Computed values

TaMo3Ir2Co2 (Fmm2)
functional: PET-OMat-S (machine-learned potential)
isotropic shear modulus μ (Hill approximation): 103.0 GPa
Young's modulus (Voigt–Reuss–Hill average): 272.3 GPa
polycrystalline Poisson's ratio ν (Hill average): 0.322
polycrystalline P-wave velocity: 5.283 km s⁻¹
polycrystalline transverse sound velocity: 2.705 km s⁻¹
elastic-constant Debye temperature TD: 371.4 K

Mg3 Pt2 Sn2 (P63/mmc)
functional: r²SCAN
Fermi-level DOS projected onto Pt 5d orbitals (per eV per Pt atom): 0.12
Fermi-level DOS projected onto Sn 5s orbitals (per eV per Sn atom): 0.057
Fermi-level DOS projected onto Sn 5p orbitals (per eV per Sn atom): 0.36

Co2 O24 P6 Ti3 W1 (R3)
functional: r2SCAN+U shifted to the HSE06 gap
n(E ⊥ c) at 589 nm: 1.88
refractive index nc at 589 nm: 0.71

Hf1 In3 Ti4 (P4/mmm)
functional: r²SCAN
relative change in magnetic moment per unit volumetric strain, (dM/M)/(dV/V): 2.70
inverse volume compressibility: 101 GPa